## (102) tetragonal BaZnPF surface (P4/nmm, #129), terminated by ZnF over Ba
DFT-r2SCAN results
outward displacement of the outermost Zn atoms relative to the slab centre: -0.36 Å
outward displacement of the outermost F atoms relative to the slab centre: 0.07 Å

## (103) tetragonal SrAu2Ge2 surface (I4/mmm, #139), terminated by Au over Ge
DFT-r2SCAN results
outward displacement of the outermost Au atoms relative to the slab centre: -0.38 Å

## (10-14) rhombohedral SrZr4(AsO4)6 surface (R-3, #148), terminated by O over Zr2O2
DFT-r2SCAN results
outward displacement of the outermost O atoms relative to the slab centre: -0.05 Å

## (101) tetragonal LaPt2Ge2 surface (P4/nmm, #129), terminated by half a plane of La over PtGe
DFT-r2SCAN results
outward displacement of the outermost La atoms relative to the slab centre: -0.31 Å

## (0001) trigonal TlCrTe2 surface (P-3m1, #164), terminated by half a plane of Tl over Te
r²SCAN+rVV10 results
outward displacement of the outermost Tl atoms relative to the slab centre: -0.36 Å

## brownmillerite Sr2In2O5 (Ima2), (010) surface, ending in half a plane of O over O
DFT-r2SCAN results
outward displacement of the outermost O atoms relative to the slab centre: -0.36 Å

## (001) triclinic Ag2Te4O11 surface (P-1, #2), terminated by half a plane of Te over Ag
DFT-r2SCAN results
outward displacement of the outermost Te atoms relative to the slab centre: -0.14 Å

## (150) orthorhombic LaFeSi2 surface (Cmcm, #63), terminated by Fe over Si
DFT-r2SCAN results
outward displacement of the outermost Fe atoms relative to the slab centre: -0.36 Å

## Dy3GaS6 (Cmc21), (010) surface, ending in 2 S over S
DFT-r2SCAN results
outward displacement of the outermost S atoms relative to the slab centre: 0.22 Å

## Y2RuPt (P4/mmm), (001) surface, ending in half a plane of Pt over Y
DFT-r2SCAN results
outward displacement of the outermost Pt atoms relative to the slab centre: -0.31 Å

## Mg3Ag4 (I4/mmm), (101) surface, ending in half a plane of Mg over Mg and Ag
DFT-r2SCAN results
outward displacement of the outermost Mg atoms relative to the slab centre: -0.15 Å

## (110) tetragonal In2BiAs surface (I-42d, #122), terminated by In over BiAs
r²SCAN+rVV10 results
outward displacement of the outermost In atoms relative to the slab centre: -0.66 Å

## (10-11) rhombohedral ZnCoF6 surface (R-3, #148), terminated by half a plane of Zn over F
r²SCAN+U results
outward displacement of the outermost Zn atoms relative to the slab centre: -1.55 Å

## (100) orthorhombic Co2Ni surface (Cmcm, #63), terminated by half a plane of Ni over Co
DFT-r2SCAN results
outward displacement of the outermost Ni atoms relative to the slab centre: -0.09 Å

## (110) tetragonal Ca4BiPO surface (I4mm, #107), terminated by half a plane of Ca over Ca2BiPO
DFT-r2SCAN results
outward displacement of the outermost Ca atoms relative to the slab centre: -0.30 Å

## (100) orthorhombic BaNi2Ge2 surface (Pnma, #62), terminated by 2 Ge over BaNi2
DFT-r2SCAN results
outward displacement of the outermost Ge atoms relative to the slab centre: 0.09 Å

## Au2SnF8 (P-1), (01-1) surface, ending in F over F and F
r²SCAN+rVV10 results
outward displacement of the outermost F atoms relative to the slab centre: -0.03 Å

## ScCoP (Pnma), (001) surface, ending in Sc over P
DFT-r2SCAN results
outward displacement of the outermost Sc atoms relative to the slab centre: -0.03 Å

## (10-11) hexagonal Ti5CuSb3 surface (P63/mcm, #193), terminated by half a plane of Ti2Cu over Sb
DFT-r2SCAN results
outward displacement of the outermost Cu atoms relative to the slab centre: -0.19 Å

## (100) monoclinic ZrSnGe2O7 surface (C2, #5), terminated by O over half a plane of O, Ge, half a plane of O and ZrSnO
DFT-r2SCAN results
outward displacement of the outermost O atoms relative to the slab centre: -1.43 Å

## (103) tetragonal Li2LaTa2O7 surface (I4/mmm, #139), terminated by half a plane of O over O and Li
DFT-r2SCAN results
outward displacement of the outermost O atoms relative to the slab centre: 0.08 Å

## orthorhombic CaScO(BO3) (Pnma, #62), (010)-oriented surface, terminated by half a plane of CaScO(BO3) over CaScO(BO3)
DFT-r2SCAN results
outward displacement of the outermost Sc atoms relative to the slab centre: -0.32 Å
outward displacement of the outermost B atoms relative to the slab centre: -0.03 Å
outward displacement of the outermost Ca atoms relative to the slab centre: -0.02 Å

## (010) orthorhombic Ba3SiI2 surface (Fddd, #70), terminated by Ba over BaSiI2
r²SCAN+rVV10 results
outward displacement of the outermost Ba atoms relative to the slab centre: -0.22 Å

## (010) monoclinic Dy2Mo3Si4 surface (P21/c, #14), terminated by DyMo over Si
DFT-r2SCAN results
outward displacement of the outermost Mo atoms relative to the slab centre: -0.26 Å
outward displacement of the outermost Dy atoms relative to the slab centre: 0.07 Å

## SrIrIn5 (P4/mmm), (101) surface, ending in half a plane of Sr over In
DFT-r2SCAN results
outward displacement of the outermost Sr atoms relative to the slab centre: 0.00 Å

## (010) monoclinic Ba2TiSe4 surface (P21/m, #11), terminated by Se over Ba2TiSe2
r²SCAN+rVV10 results
outward displacement of the outermost Se atoms relative to the slab centre: -0.08 Å

## ZrCl4 (P2/c), (010) surface, ending in 2 Cl over Zr
r²SCAN+rVV10 results
outward displacement of the outermost Cl atoms relative to the slab centre: 0.02 Å

## (001) tetragonal Li2CaGeO4 surface (I-42m, #121), terminated by half a plane of Li over 2 O
DFT-r2SCAN results
outward displacement of the outermost Li atoms relative to the slab centre: 0.05 Å

## (001) orthorhombic La3Os surface (Pnma, #62), terminated by Os over La
DFT-r2SCAN results
outward displacement of the outermost Os atoms relative to the slab centre: -0.59 Å

## (111) cubic EuHg surface (Pm-3m, #221), terminated by half a plane of Hg over Eu
DFT-r2SCAN results
outward displacement of the outermost Hg atoms relative to the slab centre: -0.31 Å

## (103) tetragonal YRu2Si2 surface (I4/mmm, #139), terminated by Ru over Si
DFT-r2SCAN results
outward displacement of the outermost Ru atoms relative to the slab centre: -0.09 Å

## BaCoP2O7 (P-1), (010) surface, ending in O over O and O
r²SCAN+U results
outward displacement of the outermost O atoms relative to the slab centre: -0.07 Å